First-principles data

WCoNi2Si8 (P4mm)
functional: PBE
volume of the conventional unit cell: 165.9 Å³
number of atoms in the cell: 12
volume per atom: 13.82 Å³

NaCa$_4$B$_3$N$_6$ (Im-3m)
functional: SG4
volume of the conventional unit cell: 371.7 Å³
number of formula units Z: 2

MgCd2Zn3Te6 (Cm)
functional: PET-OMat-S (machine-learned potential)
cell volume V: 781.9 Å³
number of formula units Z: 2

ordered Si$_{0.5}$Ge$_{0.5}$ (I-4)
functional: PBEsol
cell volume V: 428.9 Å³
number of atoms in the cell: 20

BaAu$_2$S$_2$ (barium gold sulfide) (I4$_1$/amd)
functional: r2SCAN
cell volume V (Z = 4): 542.2 Å³

TaAuCuZn (F-43m)
functional: PET-OMat-S (machine-learned potential)
cell volume V (16 atoms): 250.9 Å³
volume per atom: 15.68 Å³

Co2Zn2AlSn (Amm2)
functional: PBEsol
volume of the unit cell (12 atoms): 185.2 Å³

Sr$_2$CaGeO (P4/mmm)
functional: MACE-MPA-0 (machine-learned potential)
unit cell volume: 121.7 Å³
number of formula units Z: 1

ScFe$_2$Si$_2$ (scandium iron silicide) (Pbcm)
functional: PBEsol
cell volume (Z = 4): 254.4 Å³
volume per atom: 12.72 Å³

Co$_2$SbAsS$_2$ (P2$_1$)
functional: PBE
unit-cell volume: 188.0 Å³
number of atoms in the cell: 12

Y-Pd-In compound Y$_2$Pd$_2$In (P4/mbm)
functional: r2SCAN
unit cell volume: 219.9 Å³
number of formula units Z: 2

K2RbS4W (I-42m)
functional: LDA
unit-cell volume (16 atoms): 425.9 Å³
volume per atom: 26.62 Å³

Mg-Al compound MgAl (R-3m)
functional: RPBE
volume of the unit cell (hexagonal axes): 119.7 Å³
number of atoms in the cell: 6

Ce$_2$B$_3$C$_2$ (Cmmm)
functional: PBE
cell volume (Z = 2): 178.8 Å³
volume per atom: 12.77 Å³

BaRuB (barium ruthenium boride) (P4/nmm)
functional: r2SCAN
volume of the unit cell: 154.5 Å³
number of formula units Z: 2
volume per atom: 25.75 Å³

lanthanum disilicate (La$_2$Si$_2$O$_7$) (C2/m)
functional: r²SCAN+rVV10
volume of the conventional unit cell (Z = 2): 320.1 Å³

Ru-Pt-Ni-Al compound RuPtNi$_3$Al$_5$ (P4mm)
functional: PBEsol
volume of the conventional unit cell (10 atoms): 125.7 Å³

gallium vanadate (GaVO$_4$) (Pnc2)
functional: r2SCAN
unit cell volume (Z = 2): 117.1 Å³

Sn$_7$As$_{18}$ (tin arsenide) (R-3m)
functional: r²SCAN+rVV10
volume of the unit cell (hexagonal axes, Z = 3): 1896 Å³
volume per atom: 25.28 Å³

Al$_5$Ga$_3$P$_4$As$_4$ (P1)
functional: PET-OMat-S (machine-learned potential)
cell volume V: 285.5 Å³
number of formula units Z: 1

chalcopyrite magnesium silicon nitride (I-42d)
functional: r2SCAN
volume of the conventional unit cell (16 atoms): 169.0 Å³

Pb$_4$GeTe$_5$ (I4/mmm)
functional: r2SCAN
cell volume (Z = 2): 668.4 Å³

inverse perovskite lithium barium fluoride
functional: r2SCAN
conventional cell volume: 63.15 Å³
number of formula units Z: 1

PdTa$_2$O$_6$ (palladium tantalum oxide) (P4$_2$/mnm)
functional: SevenNet-0 (machine-learned potential)
cell volume V: 223.0 Å³
number of atoms in the cell: 18

Si$_7$C (Pm)
functional: PBEsol
unit cell volume: 137.2 Å³
number of atoms in the cell: 8
volume per atom: 17.15 Å³

RaHo$_2$PdO$_5$ (radium holmium palladium oxide) (P4/mbm)
functional: r2SCAN
volume of the unit cell (18 atoms): 251.5 Å³

RbBeP (rubidium beryllium phosphide) (P6$_3$/mmc)
functional: MACE-MPA-0 (machine-learned potential)
volume of the unit cell (Z = 2): 135.8 Å³

Cu2MnIn (Fm-3m)
functional: PBEsol
cell volume V (Z = 4): 226.1 Å³

strontium zinc oxide (SrZnO$_2$) (Pnma)
functional: r²SCAN+rVV10
cell volume (Z = 4): 217.4 Å³

InS (I4/mmm)
functional: r2SCAN
volume of the unit cell: 178.6 Å³
number of atoms in the cell: 8

Ge2N2O (Cmc21)
functional: vdW-DF3-opt2
unit-cell volume (20 atoms): 276.5 Å³

Y-Cu-Al compound YCu$_5$Al (Pnma)
functional: r2SCAN
conventional cell volume: 401.8 Å³
number of atoms in the cell: 28
volume per atom: 14.35 Å³